Simulation summary

At the MACE-MPA-0 (machine-learned potential) level, Nb₂Fe₂In in P4/mbm shows a conventional cell volume (Z = 2) of 154.9 Å³.

At the DFT-PBE level, BaF in Fm3̄m shows a conventional cell volume of 190.3 Å³ and a number of atoms in the cell of 8.

At the DFT-PBEsol level, LiAg₄Cu in Amm2 shows a conventional cell volume of 186.4 Å³ and a number of atoms in the cell of 12.

According to DFT-PBEsol, Co₉InSn₂ in P3̄m1 has a conventional cell volume of 151.1 Å³ and a number of formula units Z of 1.

According to r2SCAN+rVV10, Na₂LiInBr₄ in Cmcm has a conventional cell volume of 879.7 Å³, a number of atoms in the cell of 32 and a volume per atom of 27.49 Å³.

At the DFT-PBEsol level, Ti₃Co₂Si₃ in Cmcm shows a conventional cell volume (Z = 4) of 424.2 Å³ and a volume per atom of 13.26 Å³.

At the r2SCAN+rVV10 level, Ca₂AsP in P3m1 shows a conventional cell volume of 99.80 Å³ and a number of formula units Z of 1.

According to DFT-HSE06, Al₃GaSe₆ in Cm has a conventional cell volume of 560.4 Å³ and a number of atoms in the cell of 20.